At the DFT-r2SCAN level, tetragonal HgBe7Te8 (space group P-42m, No. 111) shows a unit cell volume (Z = 1) of 385.0 Å³.